First-principles data

Crystal  Space group  Method  Remark  Result
hexagonal Zr$_{2}$Ni$_{3}$Ge  P6$_{3}$/mmc  r2SCAN meta-GGA  -  volume of the conventional unit cell (Z = 2) 172.4 Å³
SmPO4  P21/c  r2SCAN+D3  -  unit-cell volume (24 atoms) 282.0 Å³; volume per atom 11.75 Å³
orthorhombic Cs$_{2}$Na$_{2}$HfSe$_{4}$  C222  DFT (PBEsol)  -  conventional cell volume (Z = 2) 652.7 Å³
triclinic C$_{2}$H$_{2}$BClF$_{3}$N  P$\bar{1}$  r2SCAN+D3(BJ)  -  unit cell volume (40 atoms) 484.9 Å³
K2EuF6  Immm  r2SCAN meta-GGA  -  cell volume V (Z = 2) 298.4 Å³
Ga3AlSb4  P3m1  PET-OMAD-S (machine-learned potential)  -  cell volume 229.3 Å³; number of formula units Z 1
HfZrO$_{4}$  Cmmm  DFT (PBEsol)  -  unit cell volume (12 atoms) 150.1 Å³
monoclinic SiSn  Cm  DFT (PBE)  -  volume of the unit cell 330.1 Å³; number of atoms in the cell 12
orthorhombic CaCu$_{2}$S$_{2}$  Pnma  r2SCAN meta-GGA  -  volume of the unit cell (20 atoms) 339.2 Å³
hexagonal LaPtSn  P$\bar{6}$m2  HSEsol  -  volume of the conventional unit cell (3 atoms) 72.44 Å³
Ti6Sn2Sb  P-62m  r2SCAN meta-GGA  -  unit cell volume (9 atoms) 170.8 Å³; volume per atom 18.98 Å³
trigonal Hg$_{3}$STe$_{2}$  P3m1  PET-OMat-S (machine-learned potential)  -  volume of the conventional unit cell (Z = 1) 201.3 Å³
tetragonal BaIrAs$_{3}$  I4mm  r2SCAN meta-GGA  -  cell volume V (10 atoms) 213.9 Å³
C54 TiSi$_{2}$  Fddd  PET-OMat-S (machine-learned potential)  -  conventional cell volume 339.4 Å³; number of atoms in the cell 24; volume per atom 14.14 Å³
monoclinic Cu$_{2}$VI$_{5}$  Cm  r2SCAN meta-GGA  -  volume of the unit cell (48 atoms) 1536 Å³; volume per atom 31.99 Å³
Sc2CI2  P-3m1  rev-vdW-DF2  -  unit cell volume (5 atoms) 114.6 Å³; volume per atom 22.92 Å³
post-perovskite Fe$_{2}$O$_{3}$  -  r2SCAN+U  -  unit cell volume 191.2 Å³; number of atoms in the cell 20
orthorhombic SrGa$_{2}$S$_{4}$  Cccm  r2SCAN meta-GGA  -  volume of the conventional unit cell (Z = 4) 668.4 Å³
rhombohedral C$_{4}$H$_{6}$N$_{4}$O$_{4}$  R$\bar{3}$  MACE-MPA-0+D3(BJ) (machine-learned potential)  doubtful: it relaxed to a cell whose proportions differ from the given one's by over 8%  conventional cell volume (hexagonal axes, 324 atoms) 3247 Å³
trigonal HfMoN$_{2}$  P3m1  DFT (PBEsol)  -  cell volume (12 atoms) 128.4 Å³
orthorhombic Sr$_{2}$CuFeO$_{4}$  Fmmm  DFT (PBE)  -  conventional cell volume (32 atoms) 453.4 Å³
trigonal HfZr$_{3}$S$_{3}$Se$_{5}$  P3m1  DFT-LDA  -  volume of the unit cell 271.1 Å³; number of atoms in the cell 12; volume per atom 22.59 Å³
monoclinic Zn$_{2}$GeSiSb$_{2}$As$_{2}$  C2  DFT (PBEsol)  -  cell volume V (16 atoms) 393.9 Å³; volume per atom 24.62 Å³
tetragonal TiSb$_{2}$  I4/mcm  SevenNet-l3i5 (machine-learned potential)  -  unit cell volume 262.3 Å³; number of atoms in the cell 12; volume per atom 21.86 Å³
trigonal K$_{2}$PtC$_{2}$  P$\bar{3}$m1  DFT-LDA  -  unit cell volume (Z = 1) 110.3 Å³
FrK2CoO2  I4/mmm  r2SCAN meta-GGA  -  volume of the unit cell (12 atoms) 274.9 Å³
tetragonal Au$_{5}$Cu$_{4}$  I4/mmm  DFT (PBEsol)  -  volume of the conventional unit cell (Z = 2) 263.0 Å³; volume per atom 14.61 Å³
tetragonal K$_{4}$MgAl$_{2}$SiO$_{8}$  P$\bar{4}$  r2SCAN meta-GGA  -  conventional cell volume (16 atoms) 233.1 Å³; volume per atom 14.57 Å³
rock-salt AlAs  Fm$\bar{3}$m  GFN1-xTB (tight binding)  -  cell volume (8 atoms) 132.2 Å³
monoclinic PtNiCoSi3  Pm  PET-OMat-S (machine-learned potential)  -  unit cell volume 151.1 Å³; number of atoms in the cell 12
tetragonal Sc$_{4}$Pb$_{2}$N  I4/mmm  r2SCAN meta-GGA  -  unit cell volume (14 atoms) 292.7 Å³
alpha-quartz GeO2  P3221  PBE+D3(BJ)  -  unit cell volume 121.9 Å³; number of formula units Z 3